Compound & Space group & Theory & Result \\
\hline
MgZr2Mn & P4/mmm & r²SCAN & reflectance (λ = 450 nm) 58 %; reflectance (λ = 550 nm) 57 %; reflectance (λ = 633 nm) 58 %; reflectance (λ = 650 nm) 58 % \\
monoclinic Ti2WAl2Ga & C2/m & PBEsol & B0 147 GPa \\